With r²SCAN with spin–orbit coupling, we obtain for MgMn2Te4 [Fd-3m, #227] a spin-only magnetisation of 0.47 T.
With DFT-r2SCAN, we obtain for Fe2CoPtN [P4/mmm] a Fe local moment of 2.77 μB, a Co local moment of 1.50 μB, a Pt local moment of 0.43 μB and a N local moment of 0.05 μB.
Calculations on a substitutional Nb impurity at the Th site in TlCuThSe3 [Cmcm, #63] with r²SCAN+rVV10 with HSE06 band edges yield a no-phonon line energy for hole trapping by the defect in charge state -1 of 1.28 eV, a relaxation energy for hole capture in charge state -1 of 0.26 eV, a mean phonon energy of the q → q + 1 hole-capture transition with q = -1 of 21 meV, a lower limit of the Huang-Rhys parameter for hole capture at q = -1 of 12.4, a ΔE_b (classical, nonradiative hole capture, q = -1) of 1.00 eV and an emission maximum assuming radiative hole capture by a center of charge -1 of 1.02 eV.
Calculations on perovskite PrRuO3 with DFT-r2SCAN yield a net non-4f magnetic moment of 0.00 μB per formula unit.